{"compound": "thallium fluoride", "space_group": "No. 63", "method": "HSE06", "complexity factor of the holes in HSE06": 3.0, "hole mass in HSE06, in the lightest direction [mₑ]": 0.47, "hole mass in HSE06, in the heaviest direction [mₑ]": 2.96, "least vertical distance from the holes' band to the next, near its edge, in HSE06 [eV]": 1.31, "assured complexity factor of the holes in HSE06": 3.0, "assured density-of-states mass of the holes in HSE06 [mₑ]": 2.05}